First-principles data

Compound & Space group & System & Functional & Sommerfeld coefficient γ [mJ/(mol K²)] \\
\hline
CoZn$_{5}$ & R32 & - & PBEsol+DMFT & 6.858 \\
Ta$_{2}$WTi & Fm$\bar{3}$m & - & PBEsol+DMFT & 16.740 \\
RuAuZnSn & F$\bar{4}$3m & - & PBEsol+DMFT & 10.084 \\
NbAuAl & I4mm & (110) face, t$_{film}$ = 8.4 Å & PBEsol+DMFT & 5.952 \\